Computed values

SnMgP$_{2}$O$_{8}$ (space group C2/m, no. 12); DFT-r2SCAN; conventional cell volume (Z = 2) 271.9 Å³
YAu3P2 (space group C2/m); r²SCAN+rVV10; conventional cell volume (12 atoms) 244.2 Å³
MnCa$_{2}$AsN (space group P4/mmm, no. 123); DFT-r2SCAN; conventional cell volume 93.30 Å³; number of formula units Z 1
ZrS (space group I4$_{1}$md, no. 109); SevenNet-0+D3(BJ) (machine-learned potential); conventional cell volume 140.5 Å³; number of formula units Z 4
GdPt (space group Pnma); rev-vdW-DF2; conventional cell volume (8 atoms) 179.6 Å³
Sn$_{3}$Ni$_{6}$Sc$_{4}$Ge (space group Pm, no. 6); BEEF-vdW; conventional cell volume 235.0 Å³; number of formula units Z 1; volume per atom 16.78 Å³
LiAsO$_{3}$ (space group R3c, no. 161); DFT-r2SCAN; conventional cell volume (hexagonal axes, 30 atoms) 256.5 Å³
CaPbH$_{4}$ (space group Pmn2$_{1}$, no. 31); DFT-r2SCAN; conventional cell volume 156.3 Å³; number of atoms in the cell 12; volume per atom 13.03 Å³
Ti$_{2}$Se$_{3}$ (space group R$\bar{3}$c, no. 167); MACE-MPA-0 (machine-learned potential); conventional cell volume (hexagonal axes) 628.2 Å³; number of formula units Z 6
AlCu (space group Pm$\bar{3}$m, no. 221); EAM (force field); conventional cell volume 22.91 Å³; number of formula units Z 1; volume per atom 11.46 Å³
NaSr2C6S2 (space group R3m); DFT-r2SCAN; conventional cell volume (hexagonal axes) 547.5 Å³; number of atoms in the cell 33
Zn$_{6}$Mo (space group Fm$\bar{3}$m, no. 225); DFT-r2SCAN; conventional cell volume 442.4 Å³; number of atoms in the cell 28